Computed values

the filling of voids (a learned potential's choice of filling) run on Ba2PaBi3 (space group Fddd) finished: number of N atoms inserted per formula unit = 1